Calculations on HfZrTi2O8 (Amm2, No. 38) with PBEsol yield a volume of the conventional unit cell of 247.7 Å³ and a number of formula units Z of 2.
Calculations on SiO2 (Fddd, No. 70) with BKS (force field) yield a volume of the conventional unit cell of 660.2 Å³ and a number of formula units Z of 16.
Calculations on CrSbS8 (P1, No. 1) with PBE yield a volume of the conventional unit cell of 653.8 Å³ and a number of formula units Z of 2.
Calculations on CrMnPd14 (P4/mmm, No. 123) with r2SCAN yield a volume of the conventional unit cell (Z = 1) of 237.6 Å³.
With vdW-DF2, we obtain for AgZnGaS3 (P1, No. 1) a volume of the conventional unit cell of 139.5 Å³, a number of atoms in the cell of 6 and a volume per atom of 23.25 Å³.
Calculations on V2C (P-3m1, No. 164) with r2SCAN yield a volume of the conventional unit cell of 32.28 Å³ and a number of formula units Z of 1.
With PBE, we obtain for α-quartz GeO2 (P3221, No. 154) a volume of the conventional unit cell of 128.5 Å³ and a number of formula units Z of 3.
With PBEsol, we obtain for ZrCu3S4 (P-43m, No. 215) a volume of the conventional unit cell of 162.4 Å³, a number of formula units Z of 1 and a volume per atom of 20.30 Å³.